Calculated properties

We ran DD-RSH-CAM with spin-orbit coupling on potassium cadmium arsenide (KCdAs) [No. 129] and found that its computed band gap is 0.98 eV. As measured, KF (Fm-3m) has a band gap of 10.7 eV (rocksalt). We ran DFT-LDA on B1 KF and found that its computed band gap is 6.36 eV. We ran r2SCAN meta-GGA on calcium zinc silicide (CaZnSi) [No. 194] and found that its computed band gap is 0.00 eV. We ran r2SCAN meta-GGA on BeUO4 [I41/amd] and found that its computed band gap is 1.47 eV.